crystal, symmetry, method, result
La2Ni2Al3, C2/m, r2SCAN, convex hull distance ΔE_hull 41 meV/atom; cohesive energy of the solid 4.53 eV per atom; DOS at EF 0.69 per eV per atom; bare electronic specific heat coefficient γ 11.34 mJ/(mol K²); ρ_calc 5.71 g cm⁻³
MgAg4Au4, I4/mmm, r2SCAN, convex hull distance ΔE_hull 50 meV/atom; cohesive energy of the solid 3.15 eV per atom; DOS at EF 0.28 per eV per atom; bare electronic specific heat coefficient γ 6.03 mJ/(mol K²); ρ_calc 13.22 g cm⁻³; formation energy E_f calculated with spin–orbit coupling (SOC) -0.157 eV per atom
Ba4TiIr3O12, R-3m, r2SCAN, convex hull distance ΔE_hull 0.0 meV/atom; cohesive energy of the solid 5.66 eV per atom; DOS at EF 0.33 per eV per atom; bare electronic specific heat coefficient γ 15.6 mJ/(mol K²); ρ_calc 8.37 g cm⁻³; formation energy E_f calculated with spin–orbit coupling (SOC) -2.258 eV per atom
Li4SrYb2P4, Immm, r2SCAN, convex hull distance ΔE_hull 38 meV/atom; cohesive energy of the solid 3.44 eV per atom; DOS at EF 0.52 per eV per atom; bare electronic specific heat coefficient γ 13.4 mJ/(mol K²); ρ_calc 4.83 g cm⁻³; formation energy E_f calculated with spin–orbit coupling (SOC) -1.104 eV per atom